{"formula": "Fr2LiTaTe4", "sg": "Fddd", "xc": "r2SCAN+rVV10", "convex hull distance ΔE_hull [meV/atom]": 0.0, "calculated density [g/cm^3]": 5.67, "formation energy per atom including spin-orbit coupling [eV per atom]": -0.928}
{"formula": "xilingolite (Bi2Pb3S6)", "measured": "density = 7.07 g/cm³ (xilingolite, calculated from measured cell, X-ray cell)", "xc": "r2SCAN+rVV10", "convex hull distance ΔE_hull [meV/atom]": 4, "crystal binding energy relative to isolated atoms [eV per atom]": 3.56, "calculated density [g/cm^3]": 7.10, "formation energy per atom including spin-orbit coupling [eV per atom]": -0.447}
{"formula": "Zn3Ni5Fe16O32", "sg": "P1", "xc": "r2SCAN+U", "convex hull distance ΔE_hull [meV/atom]": 9, "calculated density [g/cm^3]": 5.32}
{"formula": "LaPt2Sn2Ta", "sg": "Pmn21, no. 31", "xc": "r²SCAN", "convex hull distance ΔE_hull [meV/atom]": 44, "crystal binding energy relative to isolated atoms [eV per atom]": 5.80, "calculated density [g/cm^3]": 11.2, "formation energy per atom including spin-orbit coupling [eV per atom]": -0.834}
{"formula": "H5NiSr2", "sg": "I4mm, no. 107", "xc": "r²SCAN", "convex hull distance ΔE_hull [meV/atom]": 18, "crystal binding energy relative to isolated atoms [eV per atom]": 3.02, "calculated density [g/cm^3]": 3.85}
{"formula": "Rb3P2Cl9", "sg": "P-3m1", "xc": "r2SCAN+rVV10", "convex hull distance ΔE_hull [meV/atom]": 7, "crystal binding energy relative to isolated atoms [eV per atom]": 3.00, "calculated density [g/cm^3]": 2.85}
{"formula": "Cl8K2MoTl", "sg": "P2/m, no. 10", "xc": "r2SCAN+U+rVV10", "convex hull distance ΔE_hull [meV/atom]": 63, "calculated density [g/cm^3]": 3.21, "formation energy per atom including spin-orbit coupling [eV per atom]": -1.432}
{"formula": "RbNaGa2H8", "sg": "R-3", "xc": "r²SCAN", "convex hull distance ΔE_hull [meV/atom]": 5, "crystal binding energy relative to isolated atoms [eV per atom]": 2.39, "calculated density [g/cm^3]": 2.33}
{"formula": "Ca4Se3Te", "sg": "P2/c, no. 13", "xc": "r2SCAN+rVV10", "convex hull distance ΔE_hull [meV/atom]": 20, "crystal binding energy relative to isolated atoms [eV per atom]": 4.65, "calculated density [g/cm^3]": 3.99, "formation energy per atom including spin-orbit coupling [eV per atom]": -2.211}
{"formula": "In2K2O6Pb", "sg": "C2/m, no. 12", "xc": "r²SCAN", "convex hull distance ΔE_hull [meV/atom]": 0.0, "crystal binding energy relative to isolated atoms [eV per atom]": 4.02, "calculated density [g/cm^3]": 5.74, "formation energy per atom including spin-orbit coupling [eV per atom]": -1.602}
{"formula": "As2Ba2Sr", "sg": "P21/c, no. 14", "xc": "r2SCAN+rVV10", "convex hull distance ΔE_hull [meV/atom]": 38, "crystal binding energy relative to isolated atoms [eV per atom]": 3.82, "calculated density [g/cm^3]": 4.57}
{"formula": "C12H4F4I2N2", "sg": "P-1, no. 2", "xc": "r2SCAN+rVV10", "convex hull distance ΔE_hull [meV/atom]": 383, "crystal binding energy relative to isolated atoms [eV per atom]": 5.10, "calculated density [g/cm^3]": 2.57, "formation energy per atom including spin-orbit coupling [eV per atom]": -0.190}